Formula  Space group  Functional  Remark  Result
CsIBr2  R-3m  r²SCAN  -  static permittivity 8.2
IrAcH4  C2/c  r²SCAN  -  distance to the next valence band 0.13 eV
HgCa2Ge  Fm-3m  GGA-PBEsol  without LO-TO splitting  top optical phonon 185 cm-1
CoPtO4  P21/c  r2SCAN+U  -  net moment 0.17 μB/atom